| Formula | Symmetry | System | experiment | Method | Remark | Heat of formation [eV/atom] |
|---|---|---|---|---|---|---|
| ordered Sn0.125Ge0.75Si0.125 | P3m1, trigonal | - | - | DFT (PBEsol) | - | 0.1 |
| Ba2Mn4Pb3Ge | Amm2, orthorhombic | - | - | HSE06 hybrid DFT | not the ground state | -0.3 |
| RbNaPH | P3m1, trigonal | - | - | r2SCAN+rVV10 | - | -0.4 |
| Eu2Au4ZnGaIn2 | C222, orthorhombic | - | - | SOGGA | - | -0.5 |
| MnCu5 | Amm2, orthorhombic | - | - | r2SCAN meta-GGA | not the ground state | 0.0 |
| W3.75Nb1.25Si3 | I4/mcm | random alloy | - | r2SCAN meta-GGA | - | -0.3 |
| HfNb5C3N3 | P3m1, trigonal | - | - | r2SCAN+SOC | - | -1.0 |
| Rb2Cu2TiS4 | P42/mcm | - | - | DFT-LDA | - | -1.1 |
| silver dichromate (Ag2Cr2O7) | P-1, triclinic | - | formation enthalpy -1218 kJ/mol (298 K) | r2SCAN meta-GGA | - | -1.4 |
| ordered TaVGe0.5Si0.5 | P4mm, tetragonal | - | - | LAK | - | -0.5 |
| magnesium cobalt pyrophosphate (MgCoP2O7) | P-1, triclinic | - | - | r2SCAN+U | - | -2.5 |
| Li2ZnSiS4 | Pc, monoclinic | - | - | r2SCAN+rVV10 | - | -1.2 |
| CoNiP | P4/nmm, tetragonal | - | - | WC | doubtful: it includes the strain energy of another functional's geometry | -0.6 |
| In6Se5S | P3m1, trigonal | - | - | PET-OMAD-S+D3(BJ) (machine-learned potential) | - | -0.5 |
| β-Zr2N2S | - | - | - | r2SCAN meta-GGA | - | -2.0 |
| Au3SbSe4 | I-42m | - | - | MS-PBEl | - | 0.1 |
| PdAuH | P4/mmm, tetragonal | - | - | r2SCAN meta-GGA | - | 0.0 |
| ordered W1.5Mo1.5Rh | P-4m2, tetragonal | - | - | HSE06 hybrid DFT | - | 0.2 |
| CsNaLiP | R3m, rhombohedral | - | - | r2SCAN+rVV10 | - | -0.5 |
| ordered Sc3In1.5Ga0.5 | P21/m, monoclinic | - | - | r2SCAN meta-GGA | - | -0.5 |
| Sr2ZnReO6 | I4/m | - | - | r2SCAN meta-GGA | - | -2.4 |
| Sc5HfZn4 | P4/mmm, tetragonal | - | - | r2SCAN meta-GGA | - | -0.3 |
| CmTaO4 | C2/c, monoclinic | - | - | r2SCAN meta-GGA | - | -3.4 |
| Ti2RuRh | Fm-3m, cubic | - | - | DFT (PBEsol) | - | -0.7 |
| C44H32O2P2 | C2, monoclinic | - | - | r2SCAN+rVV10 | - | 0.0 |
| Mo4Ir5Ge | P1, triclinic | - | - | r2SCAN meta-GGA | - | -0.3 |
| RbCoVCl6 | C2, monoclinic | - | - | r2SCAN+U+rVV10 | - | -1.5 |
| CuCdAlTe3 | Cc | - | - | r2SCAN meta-GGA | - | -0.5 |
| Bi3TiO7 | C2221 | - | - | r2SCAN meta-GGA | - | -1.8 |
| dysprosium hexacyanocobaltate (DyCo(CN)6) | P63/mmc, hexagonal | - | - | r2SCAN meta-GGA | - | -0.1 |
| SnPtS2Te2 | Pm, monoclinic | - | - | MACE-MPA-0+D3(BJ) (machine-learned potential) | - | -0.3 |
| Ba2Sr3Ca3 | R32 | - | - | r2SCAN meta-GGA | - | 0.0 |